Calculations on D019 MoIr<sub>3</sub> with PET-MAD-S 1.6 (machine-learned potential) yield a cell volume of 115.8 Å³, a number of atoms in the cell of 8 and a volume per atom of 14.47 Å³.
With r2SCAN meta-GGA, we obtain for palladium tin germanide (Pd<sub>2</sub>SnGe) (No. 11) a cell volume V of 143.2 Å³ and a number of formula units Z of 2.
Calculations on gallium aluminum sulfide (GaAlS<sub>3</sub>) (No. 148) with GGA-PBE yield a unit cell volume (hexagonal axes) of 546.3 Å³ and a number of formula units Z of 6.
With PET-OMat-S (machine-learned potential), we obtain for the Sr-Zn compound Sr<sub>4</sub>Zn (No. 221) a cell volume (Z = 1) of 246.4 Å³ and a volume per atom of 49.28 Å³.
Calculations on the Pt-Cu-Al compound Pt<sub>6</sub>CuAl<sub>5</sub> (No. 71) with r2SCAN meta-GGA yield a conventional cell volume (Z = 2) of 340.1 Å³.
With GGA-PBE, we obtain for CoSbO<sub>4</sub> (No. 119) a volume of the unit cell of 143.5 Å³ and a number of atoms in the cell of 12.
Calculations on LaB6 (Pm-3m) with r2SCAN+D4 yield a cell volume V (7 atoms) of 70.98 Å³ and a volume per atom of 10.14 Å³.
With rVV10, we obtain for Mo4SeTe7 (P3m1) a cell volume of 310.5 Å³ and a number of atoms in the cell of 12.
With PET-OMat-S (machine-learned potential), we obtain for niobium copper telluride (Nb<sub>4</sub>CuTe<sub>8</sub>) (No. 216) a volume of the unit cell (Z = 4) of 1386 Å³.
With GGA-PBEsol, we obtain for Ba<sub>2</sub>ZrSi<sub>2</sub>O<sub>8</sub> (No. 100) a cell volume V (26 atoms) of 392.1 Å³.
Calculations on the Hf-Fe-Pt compound Hf<sub>4</sub>FePt (No. 124) with GGA-PBEsol yield a unit cell volume (Z = 2) of 222.1 Å³ and a volume per atom of 18.51 Å³.
With r2SCAN meta-GGA, we obtain for zirconium rhodium phosphide (ZrRhP) (No. 62) a unit cell volume (Z = 4) of 183.4 Å³.
With TM, we obtain for Zr6Sn2Ge (P-62m) a cell volume V (9 atoms) of 195.6 Å³.
With PET-MAD-S 1.6 (machine-learned potential), we obtain for ordered In<sub>0.5</sub>Ga<sub>0.5</sub>As (No. 156) a unit-cell volume (4 atoms) of 102.6 Å³ and a volume per atom of 25.66 Å³.
With MACE-MPA-0 (machine-learned potential), we obtain for the Rh-Co-Pt compound RhCo<sub>2</sub>Pt<sub>2</sub> (No. 12) a unit cell volume of 137.7 Å³ and a number of atoms in the cell of 10.
Calculations on RuB (P-6m2) with r2SCAN+rVV10 yield a unit cell volume of 20.00 Å³ and a number of formula units Z of 1.
With r2SCAN meta-GGA, we obtain for Li<sub>3</sub>B<sub>2</sub>O<sub>4</sub>F (No. 15) a volume of the conventional unit cell of 344.8 Å³ and a number of atoms in the cell of 40.
With r2SCAN+rVV10, we obtain for Ba2BN2Cl (R-3m) a unit cell volume (hexagonal axes, Z = 3) of 431.5 Å³ and a volume per atom of 23.97 Å³.
Calculations on tin diselenide (No. 4) with N12 yield a cell volume V of 408.1 Å³ and a number of formula units Z of 4.
With r2SCANh, we obtain for dolomite-type BaSn(BO<sub>3</sub>)<sub>2</sub> a volume of the conventional unit cell (hexagonal axes, Z = 3) of 384.9 Å³.
With HSE06 hybrid DFT, we obtain for Ba<sub>5</sub>Sb<sub>2</sub>OSe (No. 123) a cell volume V of 333.8 Å³, a number of atoms in the cell of 9 and a volume per atom of 37.09 Å³.
With r2SCAN+rVV10, we obtain for C<sub>12</sub>H<sub>12</sub>BBrCdN<sub>8</sub> (No. 85) a cell volume (Z = 2) of 738.5 Å³.
With r2SCAN+rVV10, we obtain for InBS<sub>3</sub> (No. 169) a cell volume V of 572.1 Å³ and a number of formula units Z of 6.
Calculations on strontium metatantalate (No. 12) with r2SCAN+rVV10 yield a cell volume V (Z = 2) of 261.2 Å³.